Simulation summary

| Compound | Space group | Theory | Remark | Pugh's ratio B/G | Speed of sound (longitudinal) [km s⁻¹] | Transverse sound velocity [km s⁻¹] | Mean acoustic wave velocity [km s⁻¹] | T$_{D}$ [K] | Lower limit of lattice thermal conductivity [W/m·K] |
|---|---|---|---|---|---|---|---|---|---|
| CuMg$_{5}$O$_{6}$ | C2/m, No. 12 | r2SCAN | - | 1.51 | 8.67 | 5.15 | 5.70 | 806 | 2.4 |
| Hf$_{2}$TiNi$_{2}$Pt$_{2}$As$_{4}$ | Pm, No. 6 | r2SCAN | metallic, and in good metals electrons carry most of the heat | 2.29 | 4.44 | 2.33 | 2.61 | 305 | 0.78 |
| MnRh5Zn6 | Immm | r2SCAN | metallic, and in good metals electrons carry most of the heat | 2.32 | 5.28 | 2.76 | 3.09 | 387 | 1.1 |
| Y3TiFe8 | R3m | r2SCAN | metallic, and in good metals electrons carry most of the heat | 1.97 | 5.30 | 2.92 | 3.25 | 386 | 0.98 |